SrCdBi₂ (space group I4/mmm), holes
functional: r2SCAN + SOC
remark: The undoped crystal's own electrons and holes change the coefficient by 10 μV/K or more up to 10²⁰ per cm³ at 300 K, up to 10²¹ at 600 K and up to 10²¹ at 900 K, and the second set's often at heavier doping and lower temperature too. Those values, of which some even have their sign reversed, hang on the overlap, and on giving electrons and holes the same relaxation time. r2SCAN can close a real gap. HSE06 gives these bands no gap
Seebeck coefficient at 900 K and a carrier concentration of 1e+18 cm⁻³: -75 μV/K
Seebeck coefficient at 900 K and a carrier concentration of 1e+19 cm⁻³: -75 μV/K
Seebeck coefficient at 900 K and a carrier concentration of 1e+20 cm⁻³: -74 μV/K
Seebeck coefficient at 900 K and a carrier concentration of 1e+21 cm⁻³: -14 μV/K

Sb₂TeSe₂ (space group R3̄m), n-type conduction
functional: HSE06 + SOC
Seebeck coefficient at 900 K and a carrier concentration of 1e+18 cm⁻³: -121 μV/K
Seebeck coefficient at 900 K and a carrier concentration of 1e+19 cm⁻³: -341 μV/K
Seebeck coefficient at 900 K and a carrier concentration of 1e+20 cm⁻³: -220 μV/K
Seebeck coefficient at 900 K and a carrier concentration of 1e+21 cm⁻³: -114 μV/K

Ag₂CuAsS₄ (space group I4̄), holes
functional: HSE06 + SOC
Seebeck coefficient at 900 K and a carrier concentration of 1e+18 cm⁻³: 764 μV/K
Seebeck coefficient at 900 K and a carrier concentration of 1e+19 cm⁻³: 568 μV/K
Seebeck coefficient at 900 K and a carrier concentration of 1e+20 cm⁻³: 371 μV/K
Seebeck coefficient at 900 K and a carrier concentration of 1e+21 cm⁻³: 183 μV/K

ordered BaZr₀.₁₂₅Ti₀.₈₇₅O₃ (space group I4mm), holes
functional: HSE06 + SOC
Seebeck coefficient at 900 K and a carrier concentration of 1e+18 cm⁻³: 753 μV/K
Seebeck coefficient at 900 K and a carrier concentration of 1e+19 cm⁻³: 555 μV/K
Seebeck coefficient at 900 K and a carrier concentration of 1e+20 cm⁻³: 357 μV/K
Seebeck coefficient at 900 K and a carrier concentration of 1e+21 cm⁻³: 164 μV/K

Cu₂CdSiSe₄ (space group Pmn2₁), holes
functional: r2SCAN + SOC
remark: The undoped crystal's own electrons and holes change the coefficient by 10 μV/K or more up to 10¹⁸ per cm³ at 900 K, and the second set's often at heavier doping and lower temperature too. Those values hang on the gap, and on giving electrons and holes the same relaxation time. r2SCAN usually makes a gap too narrow. HSE06 gives these bands a gap of 1.53 eV
Seebeck coefficient at 900 K and a carrier concentration of 1e+18 cm⁻³: 220 μV/K
Seebeck coefficient at 900 K and a carrier concentration of 1e+19 cm⁻³: 511 μV/K
Seebeck coefficient at 900 K and a carrier concentration of 1e+20 cm⁻³: 328 μV/K
Seebeck coefficient at 900 K and a carrier concentration of 1e+21 cm⁻³: 164 μV/K

ordered CaHf₀.₅Zr₀.₅N₂ (space group P2/m), holes
functional: HSE06 + SOC
Seebeck coefficient at 900 K and a carrier concentration of 1e+18 cm⁻³: 623 μV/K
Seebeck coefficient at 900 K and a carrier concentration of 1e+19 cm⁻³: 427 μV/K
Seebeck coefficient at 900 K and a carrier concentration of 1e+20 cm⁻³: 241 μV/K
Seebeck coefficient at 900 K and a carrier concentration of 1e+21 cm⁻³: 112 μV/K

La₆ZnGe₂S₁₄ (space group P3), holes
functional: r2SCAN + SOC
Seebeck coefficient at 900 K and a carrier concentration of 1e+18 cm⁻³: 758 μV/K
Seebeck coefficient at 900 K and a carrier concentration of 1e+19 cm⁻³: 560 μV/K
Seebeck coefficient at 900 K and a carrier concentration of 1e+20 cm⁻³: 364 μV/K
Seebeck coefficient at 900 K and a carrier concentration of 1e+21 cm⁻³: 184 μV/K

CaRhIn₄ (space group Pmma), holes
functional: HSE06 + SOC
Seebeck coefficient at 900 K and a carrier concentration of 1e+18 cm⁻³: 2 μV/K
Seebeck coefficient at 900 K and a carrier concentration of 1e+19 cm⁻³: 2 μV/K
Seebeck coefficient at 900 K and a carrier concentration of 1e+20 cm⁻³: 2 μV/K
Seebeck coefficient at 900 K and a carrier concentration of 1e+21 cm⁻³: 1 μV/K